Simulation summary

Formula & Symmetry & Case & Functional & Lattice thermal conductivity within one 100 nm grain (a) [W/(m K)] & Lattice thermal conductivity within one 100 nm grain (b) [W/(m K)] & Lattice thermal conductivity within one 100 nm grain (c) [W/(m K)] \\
\hline
BaNi(SeO$_3$)$_2$ & C2/c & T = 300 K & r2SCAN+U & 0.89 & 1.5 & 1.3 \\
PdP$_3$O$_9$ & P$\bar{1}$ & T = 600 K & r2SCAN meta-GGA & 1.8 & 2.0 & 2.2 \\
SrBiMnFeO$_6$ & R3 & T = 300 K & r2SCAN+U & 2.0 & 2.0 & 1.9 \\
Li$_4$P$_2$S$_6$ & P$\bar{3}$m1 & T = 300 K & r2SCAN meta-GGA & 1.5 & 1.5 & 1.2 \\